{"compound": "Ge2ON2", "space_group": "Cmc21", "method": "r²SCAN", "remark": "signs depend on the cell's orientation", "lattice-mediated part of the Pockels coefficient r23 [pm/V]": -1.09, "lattice-mediated part of the Pockels coefficient r33 [pm/V]": 0.02, "lattice-mediated part of the Pockels coefficient r13 [pm/V]": -0.02, "lattice-mediated part of the Pockels coefficient r51 [pm/V]": 0.01, "lattice-mediated part of the Pockels coefficient r42 [pm/V]": -0.19}
{"compound": "NbTiN", "space_group": "P4/nmm", "system": "constrained to the ZrNbN lattice", "method": "r²SCAN", "N(E) within ~0.2 eV of EF [states/eV per atom]": 0.522, "GH [GPa]": 62.47, "polycrystalline Young's modulus (Hill) [GPa]": 160.0, "C11 [GPa]": 188.0, "C12 [GPa]": 41.03, "C13 [GPa]": 104.5}
{"compound": "dilead oxycarbonate", "space_group": "P212121", "system": "hole carriers", "method": "HSE06 + spin-orbit coupling", "Seebeck coefficient (1e+18 cm⁻³ doping, 600 K) [μV K⁻¹]": 728, "Seebeck coefficient (1e+19 cm⁻³ doping, 600 K) [μV K⁻¹]": 530, "Seebeck coefficient (1e+20 cm⁻³ doping, 600 K) [μV K⁻¹]": 332, "Seebeck coefficient (1e+21 cm⁻³ doping, 600 K) [μV K⁻¹]": 145}
{"compound": "Sr6Cr2Ge3WO18", "space_group": "P-3m1", "method": "r²SCAN", "incompressibility [GPa]": 182}
{"compound": "AlInY2N4", "space_group": "P3m1", "method": "PBEsol", "remark": "doubtful", "relative permittivity εr (electronic contribution, averaged over directions)": 6.915, "directionally averaged long-wavelength refractive index": 2.630}
{"compound": "Sb11S18", "space_group": "P1", "system": "121Sb Mössbauer effect", "method": "r²SCAN+rVV10", "average Mössbauer isomer shift (IS) referenced to InSb [mm/s]": -5.08}
{"compound": "OsNbLiGe", "space_group": "F-43m", "method": "LDA", "remark": "doubtful: the gap is so narrow that the bands may be inverted", "conduction-band effective mass [m_0]": 0.33}
{"compound": "Er2SiO4Se", "space_group": "Pbcm", "method": "r²SCAN", "remark": "4f moments left out", "total magnetic moment per atom [Bohr magnetons per atom]": 0.0}
{"compound": "CrInFCl2", "space_group": "P4/mmm", "system": "moments aligned ↑↑↓", "method": "HSE06", "remark": "doubtful", "theoretical band gap [eV]": 1.3}
{"compound": "Sn2Nb2C", "space_group": "R-3m", "system": "(0001) surface", "method": "r²SCAN+rVV10", "surface energy γ [J/m^2]": 0.7}
{"compound": "Mg4BaGe3", "space_group": "P4/mmm", "system": "conduction-band electrons", "method": "HSE06 + spin-orbit coupling", "Seebeck coefficient (1e+18 cm⁻³ doping, 600 K) [μV K⁻¹]": 37, "Seebeck coefficient (1e+19 cm⁻³ doping, 600 K) [μV K⁻¹]": 33, "Seebeck coefficient (1e+20 cm⁻³ doping, 600 K) [μV K⁻¹]": -11, "Seebeck coefficient (1e+21 cm⁻³ doping, 600 K) [μV K⁻¹]": -39}
{"compound": "SnCdCu2Te2S2", "space_group": "Fmm2", "system": "300 K", "method": "r²SCAN+rVV10", "median phonon mean free path for heat conduction [nm]": 82, "median group velocity of heat-carrying phonons [km/s]": 1.8, "median lifetime of heat-carrying phonons [ps]": 38}